Computed values

Compound  Space group  Functional  Result
copper aluminum hafnium sulfide (CuAlHfS4)  Imma  r2SCAN meta-GGA  cell volume V 527.0 Å³; number of atoms in the cell 28; volume per atom 18.82 Å³
SnLi2GeSe4  I-42m  AM05  unit cell volume (16 atoms) 367.1 Å³
Ru2YCP  Cmcm  r2SCAN meta-GGA  cell volume V 291.2 Å³; number of formula units Z 4; volume per atom 14.56 Å³
BaSr2SnO  P4/mmm  GGA-PBEsol  conventional cell volume 141.1 Å³; number of formula units Z 1; volume per atom 28.22 Å³
ZrMnAu2 intermetallic  C2/m  r2SCAN meta-GGA  conventional cell volume (64 atoms) 1138 Å³
Sc6BiSe3S2  C2/m  r2SCAN meta-GGA  cell volume (24 atoms) 494.9 Å³
BC8 Si  -  r2SCAN meta-GGA  unit cell volume 293.2 Å³; number of atoms in the cell 16
cubic CdS  F-43m  GGA-PBE  conventional cell volume 209.1 Å³; number of formula units Z 4